{"formula": "Ti12Bi13La3O48", "sg": "P1", "xc": "r2SCAN", "me* [m0]": 1.10}
{"formula": "CrRh5Pd2", "sg": "I4/mmm", "xc": "r2SCAN", "volume-specific absorption cross-section σ_abs/V of a small sphere in H₂O (400–700 nm) [μm²/μm³]": 7.9, "volume-specific absorption cross-section σ_abs/V of a small sphere in H₂O (700–1350 nm) [μm²/μm³]": 2.1}
{"formula": "BaSb2O6 (barium metaantimonate)", "sg": "P-31m", "case": "Sb self-interstitial (Sb_i), defect formation energy minimized over growth conditions", "xc": "r²SCAN with HSE06 band edges", "remark": "further charges may be stable", "formation energy in the +5 charge state with the Fermi level at the valence band maximum [eV]": -9.15, "formation energy in the +3 charge state with the Fermi level at the valence band maximum [eV]": -5.77, "formation energy in the +2 charge state with the Fermi level at the valence band maximum [eV]": -2.77, "formation energy in the +1 charge state with the Fermi level at the valence band maximum [eV]": 0.44, "formation energy in the 0 charge state with the Fermi level at the valence band maximum [eV]": 5.20}
{"formula": "Au2MgY(111) slab", "sg": "Fm-3m", "case": "top layer a half-occupied layer of Mg, then Au", "xc": "r2SCAN", "work function Φ [eV]": 3.76}
{"formula": "AlCrW2", "sg": "Immm", "xc": "r2SCAN", "magnitude of the W spin magnetic moment with spin-orbit coupling [μB]": 0.34, "magnitude of the Cr spin magnetic moment with spin-orbit coupling [μB]": 1.86}
{"formula": "Al5C3N", "sg": "P63/mmc", "case": "neutral N vacancy (V_N), N-rich", "xc": "r2SCAN", "defect formation energy [eV]": 5.01}
{"formula": "ThNaK2F8", "sg": "Pmmm", "xc": "HSE06", "calculated Eg (direct) [eV]": 3.96, "calculated Eg (with SOC) [eV]": 3.89}
{"formula": "SrCa4P8", "sg": "C2/m", "xc": "r²SCAN shifted to the HSE06 gap", "calculated optical absorption onset relative to Eg [eV]": 0.32, "optical absorption edge at 10 μm⁻¹ (direct transitions only) [eV]": 2.54, "direct-transition absorption coefficient α(589 nm) [per μm]": 0.45, "η_max of an ideal 0.5 μm thick solar cell (direct transitions only) [%]": 17.1}
{"formula": "Sc4SiSe3", "sg": "P2/c", "xc": "r2SCAN", "ρ × λ (worst axis) [×10⁻¹⁶ Ω m²]": 25.0}
{"formula": "AgKCsP", "sg": "P21/m", "xc": "r²SCAN+rVV10 shifted to the HSE06 gap", "optical absorption edge at 10 μm⁻¹ (direct transitions only) [eV]": 2.47, "η_max of an ideal 0.5 μm thick solar cell (direct transitions only) [%]": 22.9}
{"formula": "AgCuCdSnSe4", "sg": "I-4", "case": "Cd vacancy", "xc": "r²SCAN+rVV10 with HSE06 band edges", "remark": "further charges may be stable", "unpaired-spin count for q = 0": 0.00, "unpaired-spin count for q = -1": 1, "unpaired-spin count for q = -2": 0.00}
{"formula": "ordered Hf0.5Zr0.5O2", "sg": "P-1", "xc": "r2SCAN", "separation between the self-trapped electron level and the bottom of the conduction band [eV]": 0.78, "energy gain on self-trapping of an excess electron [eV]": 0.17}